orthorhombic TaV₃C (tantalum vanadium carbide) [Pnma, No. 62]
functional: r2SCAN
field gradient Vzz (Ta): -5.75 ×10²¹ V/m²
field gradient's asymmetry (Ta): 0.76
quadrupole coupling size (Ta): 441 MHz
highest NQR line (Ta): 88.6 MHz
field gradient Vzz (C): 0.41 ×10²¹ V/m²
field gradient's asymmetry (C): 0.06

orthorhombic CuHg₂AlTe₄ (copper mercury aluminum telluride) [Pmn2₁, No. 31], copper antisite on the aluminum site
functional: r2SCAN+rVV10 with HSE06 band edges
transition level above valence band (0/-1): 0.10 eV
transition level below conduction band (0/-1): 0.92 eV
transition level above valence band (-1/-2): 0.34 eV
transition level below conduction band (-1/-2): 0.67 eV